{"formula": "C10H4Bi2S2", "sg": "P21/c, no. 14", "xc": "rVV10", "near-Fermi-level density of states (DOS, window half-width ≈ 0.4 eV) [states/eV per atom]": 0.111}
{"formula": "Ir7Al", "sg": "Fm-3m", "xc": "rev-vdW-DF2", "near-Fermi-level density of states (DOS, window half-width ≈ 0.4 eV) [states/eV per atom]": 0.817}
{"formula": "Al4Ga2PdLa", "sg": "P4/mmm, no. 123", "case": "neutral gallium-on-aluminum antisite, 32 atoms/cell", "xc": "TASK", "near-Fermi-level density of states (DOS, window half-width ≈ 0.4 eV) [states/eV per atom]": 0.196}
{"formula": "Al4Pt4Mo2Nb", "sg": "Cm, no. 8", "case": "neutral vacancy on the platinum sublattice (next to 2 Al, 2 Mo, 2 Nb and 6 Pt), 33 atoms/cell", "xc": "r2SCAN meta-GGA", "remark": "doubtful: the average over energy may be far from the value at the Fermi level itself, and can even change the other way", "near-Fermi-level density of states (DOS, window half-width ≈ 0.4 eV) [states/eV per atom]": 0.600}
{"formula": "MoSi2-type AlAu2", "xc": "r2SCAN+SOC", "near-Fermi-level density of states (DOS, window half-width ≈ 0.4 eV) [states/eV per atom]": 0.229}
{"formula": "Ta5C6", "sg": "Cmmm", "case": "on the lattice of Ta5B6", "xc": "BLYP", "near-Fermi-level density of states (DOS, window half-width ≈ 0.4 eV) [states/eV per atom]": 0.348}
{"formula": "Mo2Ta2Se5Te3", "sg": "P1, no. 1", "case": "neutral vacancy on the tantalum sublattice (next to 5 Se and 1 Te), 24 atoms/cell", "xc": "rev-vdW-DF2", "near-Fermi-level density of states (DOS, window half-width ≈ 0.4 eV) [states/eV per atom]": 0.341}
{"formula": "NaSi3Ge3", "sg": "Cmc21, no. 36", "xc": "DFT-LDA", "near-Fermi-level density of states (DOS, window half-width ≈ 0.4 eV) [states/eV per atom]": 0.250}